Crystal; Space group; Case; Functional; Result
Au2 Cr1 Ni1; I-4m2; -3.6% uniaxial strain along [110]; DFT (PBEsol); "a 3.761 angstrom; c 8.047 angstrom; volumetric mass density 14.74 g/cc; average nearest-neighbor distance 2.607 angstrom; minimum first-shell distance around Au 2.607 angstrom; distance from gold to the furthest atom in its first coordination sphere 2.754 angstrom"
PbVO3; P4mm; N substituting for O (1-fold site), 4.17% N; r2SCAN meta-GGA; "a 3.781 angstrom; c 4.742 angstrom; average distance from the dopant site to its nearest neighbor 1.625 angstrom; relative variation of the volume per atom -0.830 %"
ordered Ge0.125Si0.875; R3; -; r2SCAN meta-GGA; "a 9.448 angstrom; c 5.780 angstrom; volumetric mass density 3.002 g/cc; average nearest-neighbor distance 2.330 angstrom"
S8 Sn1 V1 W2; Cm; Mo_W defect (site 1 of 2), 1 in 4; rVV10; "a 24.84 angstrom; lattice constant b 3.308 angstrom; c 5.975 angstrom; avg. dopant–NN distance (6 neighbors) 2.468 angstrom; relative variation of the volume per atom -0.041 %"
Ca8 Sb6 Sr1; R-3; Sn_Sb defect, 1 in 12; DFT (PBEsol); "a 9.118 angstrom; c 20.31 angstrom; avg. dopant–NN distance (7 neighbors) 3.221 angstrom; relative variation of the volume per atom -1.211 %"
O2 Si1; C2/m; Li_Si defect (site 1 of 2), 1 in 12; r2SCAN meta-GGA; "a 11.34 angstrom; lattice constant b 9.316 angstrom; c 5.060 angstrom; avg. dopant–NN distance (4 neighbors) 1.841 angstrom; relative variation of the volume per atom 5.121 %"
Al2 Be1 N4 Si1; I-42m; -; r2SCAN meta-GGA; "a 4.221 angstrom; c 8.444 angstrom; volumetric mass density 3.247 g/cc; average nearest-neighbor distance 1.793 angstrom"
Al1 In1 N3 Sc1; P3m1; -1% biaxial strain in the (0001) plane; r2SCAN meta-GGA; "a 3.098 angstrom; c 7.677 angstrom; volumetric mass density 5.954 g/cc; average nearest-neighbor distance 2.165 angstrom; minimum first-shell distance around In 2.268 angstrom; distance from indium to the furthest atom in its first coordination sphere 2.301 angstrom"